With DFT (PBE), we obtain for NbWSi4 (space group C2/m, monoclinic) a unit cell volume of 170.5 Å³ and a number of formula units Z of 2.
With DFT (r2SCAN), we obtain for Sc2Mn2CoGa (space group C2/m, monoclinic) a unit cell volume (12 atoms) of 193.9 Å³.
Calculations on AlB2-type TaB2 (space group P6/mmm, hexagonal) with DFT (PBEsol) yield a unit cell volume of 27.15 Å³ and a number of formula units Z of 1.
With DFT (r2SCAN), we obtain for La2Cu7Al3 (space group P2/m) a unit cell volume (12 atoms) of 198.1 Å³ and a volume per atom of 16.51 Å³.